First-principles data

Q: What does PBEsol give for Zr3Ir3SiP2 (P-62m, hexagonal)?
A: The unit cell volume (9 atoms) is 137.6 Å³.

Q: What does r2SCAN give for AlSbO4 (Cmmm, orthorhombic)?
A: The unit cell volume is 122.4 Å³, the number of atoms in the cell is 12 and the volume per atom is 10.20 Å³.

Task: estimate the MACE-MPA-0+D3(BJ) (machine-learned potential) result for ordered In0.5Al0.5As (F-43m, cubic).
Answer: unit cell volume 1629 Å³ and number of atoms in the cell 64

Task: estimate the SevenNet-l3i5 (machine-learned potential) result for Hf4Zn2Ga5 (P2/m, monoclinic).
Answer: unit cell volume 195.3 Å³ and number of formula units Z 1

Task: estimate the r2SCAN result for MnCo4Sn6 (Cm, monoclinic).
Answer: unit cell volume (22 atoms) 400.8 Å³

Task: estimate the r2SCAN result for inverse perovskite Dy3InN.
Answer: unit cell volume (5 atoms) 110.0 Å³

Task: estimate the SevenNet-0 (machine-learned potential) result for CoPtNi2Si4 (P21/m).
Answer: unit cell volume (16 atoms) 205.4 Å³

Q: What does mBEEF give for MgY2ZrN4 (I-42m, tetragonal)?
A: The unit cell volume is 259.1 Å³, the number of atoms in the cell is 16 and the volume per atom is 16.19 Å³.

Task: estimate the r2SCAN result for ReCo2Si (Fm-3m, cubic) (remark: doubtful).
Answer: unit cell volume (16 atoms) 193.1 Å³

Task: estimate the r2SCAN result for SrCd2ZnF8 (P-1, triclinic).
Answer: unit cell volume 160.8 Å³, number of formula units Z 1 and volume per atom 13.40 Å³

Q: What does r2SCAN give for Na2UF8 (I4/mmm, tetragonal)?
A: The unit cell volume (Z = 2) is 316.3 Å³.

Q: What does MACE-MPA-0 (machine-learned potential) give for PtPdGeSi (Pmc21, orthorhombic)?
A: The unit cell volume is 126.2 Å³ and the number of formula units Z is 2.

Q: What does optB86b-vdW give for TiCl4 (P21/c, monoclinic)?
A: The unit cell volume is 581.4 Å³ and the number of formula units Z is 4.

Task: estimate the r2SCAN result for Mo3Ge4Si2 (Pnma, orthorhombic).
Answer: unit cell volume (Z = 4) 545.4 Å³ and volume per atom 15.15 Å³

Task: estimate the PET-OMAD-S (machine-learned potential) result for Sr2Zn4GaSnGe2 (Amm2).
Answer: unit cell volume 413.4 Å³ and number of formula units Z 2

Q: What does r2SCAN+rVV10 give for CaNiHf2O7 (Cmcm)?
A: The unit cell volume is 479.2 Å³, the number of formula units Z is 4 and the volume per atom is 10.89 Å³.

Task: estimate the OFR2 result for B2 RhAl.
Answer: unit cell volume (Z = 1) 26.22 Å³

Q: What does GFN1-xTB (tight binding) give for ZrSe2 (C2/m, monoclinic)?
A: The unit cell volume (Z = 6) is 449.6 Å³.

Task: estimate the r2SCAN+rVV10 result for La3Co (P-3m1, trigonal).
Answer: unit cell volume 125.6 Å³, number of atoms in the cell 4 and volume per atom 31.40 Å³

Task: estimate the r2SCAN result for BiNiTe (Pmn21, orthorhombic).
Answer: unit cell volume 140.0 Å³ and number of atoms in the cell 6

Q: What does r2SCAN+U give for Sc2V7O10 (P-1, triclinic)?
A: The unit cell volume (19 atoms) is 201.6 Å³ and the volume per atom is 10.61 Å³.

Q: What does HSE06+D3(BJ) give for C4H12AuN2O6 (C2/c)?
A: The unit cell volume (Z = 4) is 858.4 Å³ and the volume per atom is 8.584 Å³.

Q: What does r2SCAN give for B5P3BiSb (R3m, rhombohedral)?
A: The unit cell volume (hexagonal axes, Z = 3) is 437.9 Å³.

Q: What does RPBE give for Ba(N3)2 (P21/m, monoclinic)?
A: The unit cell volume (Z = 2) is 254.0 Å³ and the volume per atom is 18.14 Å³.

Task: estimate the PBEsol result for BaSrTi2O6 (P4/mmm).
Answer: unit cell volume (10 atoms) 121.8 Å³

Q: What does PET-OMat-S (machine-learned potential) give for Ta3SbS10 (P4mm, tetragonal)?
A: The unit cell volume is 544.4 Å³ and the number of atoms in the cell is 14.

Task: estimate the r2SCAN result for Co4InBi (P-6m2, hexagonal).
Answer: unit cell volume (Z = 1) 89.16 Å³ and volume per atom 14.86 Å³

Q: What does PBEsol give for NaUO4 (R-3m, rhombohedral)?
A: The unit cell volume (hexagonal axes) is 239.2 Å³ and the number of formula units Z is 3.

Task: estimate the r2SCAN+rVV10 result for MoNOF7 (R3m).
Answer: unit cell volume (hexagonal axes, 30 atoms) 392.7 Å³

Task: estimate the r2SCAN+rVV10 result for MgB4 (Pnma).
Answer: unit cell volume 177.2 Å³ and number of formula units Z 4

Q: What does r2SCAN give for In2Al4N5As (P3m1, trigonal)?
A: The unit cell volume (Z = 1) is 164.9 Å³ and the volume per atom is 13.74 Å³.

Task: estimate the OFR2 result for Be3ZnTe4 (P-43m, cubic).
Answer: unit cell volume (8 atoms) 189.6 Å³